NbSSe (R3m, No. 160), nanosheet, 1 ML by PBE+D3(BJ) => cleavage energy 0.59 J m⁻²
Bi2I3Cl3 (C2) by DFT (LDA) => calculated band gap 2.48 eV